[hybrid DFT (HSE06)] non-crystalline Ga0.4O0.6, hydrogen dopant on an oxygen site (remark: this method failed its lab check; a learned potential made the glass; often metastable): standard deviation over sites of the +1/0 transition level above the valence band edge = 0.07 eV
[r2SCAN with HSE06 band edges] ScSi/Si (001) metal-semiconductor junction, with segregated Y (remark: this method failed its lab check): Schottky barrier height for electrons = 0.27 eV, Schottky barrier height for holes = 0.85 eV
[r2SCAN+U] Bi2Fe4O9 [Pbam]: C11 = 108 GPa, C12 = 67.5 GPa, C13 = 59.5 GPa, C22 = 141 GPa, C23 = 65.3 GPa, C33 = 182 GPa
[DFT (r2SCAN)] V3Ca5O13 [P63/m]: net magnetisation per magnetic atom with non-collinear spins allowed = 0.00 Bohr magnetons
[r2SCAN+SOC] Pt4Ni3Hf [I4/mmm]: magnetization due to electron spin = 0.29 T
[rMS-RPBEl] Pd3Au2Al [Cmmm] (remark: doubtful: it includes the strain energy of another functional's geometry): formation energy per atom = -0.5 eV atom⁻¹
[r2SCAN+rVV10] Ba2SnS4 [Pna21]: average Bader volume of Ba = 27.8 Å^3, average Bader volume of Sn = 17.5 Å^3, average Bader volume of S = 33.7 Å^3
[r2SCAN+rVV10] Cs2NaSmI6 [Fm-3m]: mean net atomic charge of Cs from Bader analysis = 0.87 e, mean net atomic charge of Na from Bader analysis = 0.86 e, mean net atomic charge of Sm from Bader analysis = 1.89 e, mean net atomic charge of I from Bader analysis = -0.75 e
[r2SCAN, against HSE06's band edges] alpha-Ge3N4, aluminum dopant on a germanium site: acceptor transition level relative to the valence band maximum = 0.92 eV, depth ΔE of the deepest defect level from the closer of E_c and E_v = 0.92 eV
[r2SCAN+U] TiLiO2 [Fddd]: magnitude of the Ti quadrupole coupling constant = 41.6 MHz, highest NQR transition frequency for Ti = 8.77 MHz, principal EFG component V_zz at the O site = -1.79 ×10²¹ V/m², oxygen electric field gradient (EFG) asymmetry parameter = 0.44, magnitude of the O quadrupole coupling constant = 1.11 MHz, highest NQR transition frequency for O = 0.320 MHz
[hybrid DFT (HSE06)] CuPSe2 [Pnma]: calculated E_g = 0.0 eV
[r2SCAN+U and HSE06] VSnSr2O6 [P21/c]: ε_∞ = 4.49, lattice contribution to the static dielectric constant = 22.9, refr. index = 2.12, birefringence δ = 0.044, R (below E_g) = 0.129, α_e = 15.9 Å³ per formula unit
[DFT (r2SCAN)] ordered Ba0.5Ca0.5Cu5 [Pmmm]: electronic DOS at the Fermi energy = 0.43 per eV per atom
[PET-MAD-S 1.6 (machine-learned potential)] ordered SrScIn0.25Ga0.75 [I4mm]: bulk modulus = 45 GPa
[DFT (r2SCAN)] TiWB [Fmmm]: L* value = 78, a* value = -2, CIE b* = 2, chroma (C*_ab) = 3
[DFT (r2SCAN)] Ti2ZrC [R-3m]: mass density = 5.28 g/cc, energy of cohesion = 6.20 eV atom⁻¹, electronic DOS g(E_F) = 0.604 per eV per atom